DFT results

Au3GaSn2 (space group I4/mmm) by r²SCAN => reflectivity at 450 nm 85 %, reflectivity at 550 nm 83 %, reflectivity at 633 nm 80 %, reflectivity at 650 nm 79 %
GeP3 (space group R-3m) by r²SCAN => reflectivity at 450 nm 45 %, reflectivity at 550 nm 40 %, reflectivity at 633 nm 36 %, reflectivity at 650 nm 36 %
Ru5Ta3 (space group Cmmm) by r²SCAN => reflectivity at 450 nm 58 %, reflectivity at 550 nm 56 %, reflectivity at 633 nm 54 %, reflectivity at 650 nm 53 %
Ca5LaZn6 (space group Cmmm) by r²SCAN => reflectivity at 450 nm 55 %, reflectivity at 550 nm 62 %, reflectivity at 633 nm 59 %, reflectivity at 650 nm 58 %
InPd5Zn2 (space group I4/mmm) by r²SCAN => reflectivity at 450 nm 55 %, reflectivity at 550 nm 63 %, reflectivity at 633 nm 64 %, reflectivity at 650 nm 64 %
Bi2La4N2S (space group C2/m) by r2SCAN+rVV10 => reflectivity at 450 nm 36 %, reflectivity at 550 nm 34 %, reflectivity at 633 nm 30 %, reflectivity at 650 nm 29 %
SbSn3Te2 (space group Immm) by r2SCAN+rVV10 => reflectivity at 450 nm 77 %, reflectivity at 550 nm 73 %, reflectivity at 633 nm 75 %, reflectivity at 650 nm 75 %
Hf5In6Zr (space group Cmmm) by r²SCAN => reflectivity at 450 nm 45 %, reflectivity at 550 nm 48 %, reflectivity at 633 nm 49 %, reflectivity at 650 nm 49 %
C3GaTi4 MAX phase by r²SCAN => reflectivity at 450 nm 46 %, reflectivity at 550 nm 51 %, reflectivity at 633 nm 53 %, reflectivity at 650 nm 54 %
Ca3Ga3GePd2 (space group P-62m) by r²SCAN => reflectivity at 450 nm 60 %, reflectivity at 550 nm 53 %, reflectivity at 633 nm 55 %, reflectivity at 650 nm 56 %
Ru2ScSn (space group Fm-3m) by r²SCAN => reflectivity at 450 nm 38 %, reflectivity at 550 nm 52 %, reflectivity at 633 nm 48 %, reflectivity at 650 nm 47 %
Mg2Tl (space group P-62m) by r²SCAN => reflectivity at 450 nm 78 %, reflectivity at 550 nm 77 %, reflectivity at 633 nm 75 %, reflectivity at 650 nm 75 %
Ca3MgPt8 (space group R3m) by r²SCAN => reflectivity at 450 nm 55 %, reflectivity at 550 nm 55 %, reflectivity at 633 nm 60 %, reflectivity at 650 nm 60 %
HfZn3Zr4 (space group P4/mmm) by r²SCAN => reflectivity at 450 nm 52 %, reflectivity at 550 nm 55 %, reflectivity at 633 nm 56 %, reflectivity at 650 nm 56 %
Os2Pu (space group Fd-3m) by r²SCAN => reflectivity at 450 nm 60 %, reflectivity at 550 nm 65 %, reflectivity at 633 nm 71 %, reflectivity at 650 nm 72 %
CaMg4Zn2 (space group P4_2/mnm) by r²SCAN => reflectivity at 450 nm 76 %, reflectivity at 550 nm 80 %, reflectivity at 633 nm 80 %, reflectivity at 650 nm 81 %
Ag3Al (space group I4/mmm) by r²SCAN => reflectivity at 450 nm 59 %, reflectivity at 550 nm 67 %, reflectivity at 633 nm 77 %, reflectivity at 650 nm 79 %
Pd2PtBi4 (space group C2/m) by r2SCAN+rVV10 => reflectivity at 450 nm 61 %, reflectivity at 550 nm 68 %, reflectivity at 633 nm 72 %, reflectivity at 650 nm 72 %
Au3Ba2BiZn4 (space group P-4m2) by r²SCAN => reflectivity at 450 nm 55 %, reflectivity at 550 nm 60 %, reflectivity at 633 nm 58 %, reflectivity at 650 nm 58 %
Ge5Ir3Nd2 (space group Ibam) by r²SCAN => reflectivity at 450 nm 43 %, reflectivity at 550 nm 42 %, reflectivity at 633 nm 44 %, reflectivity at 650 nm 44 %
HfPdPt6 (space group P4/mmm) by r²SCAN => reflectivity at 450 nm 63 %, reflectivity at 550 nm 62 %, reflectivity at 633 nm 54 %, reflectivity at 650 nm 54 %
Sc3Zr3IrTe2 (space group P-62m) by r²SCAN => reflectivity at 450 nm 41 %, reflectivity at 550 nm 51 %, reflectivity at 633 nm 53 %, reflectivity at 650 nm 54 %
B4MgMo (space group Immm) by r²SCAN => reflectivity at 450 nm 33 %, reflectivity at 550 nm 44 %, reflectivity at 633 nm 49 %, reflectivity at 650 nm 50 %
YAg3Zn8 (space group P3m1) by r²SCAN => reflectivity at 450 nm 62 %, reflectivity at 550 nm 65 %, reflectivity at 633 nm 70 %, reflectivity at 650 nm 70 %